* Zn<sub>2</sub>Ge<sub>2</sub>P<sub>3</sub>As (C2): r²SCAN unit cell volume 327.7 Å³, number of atoms in the cell 16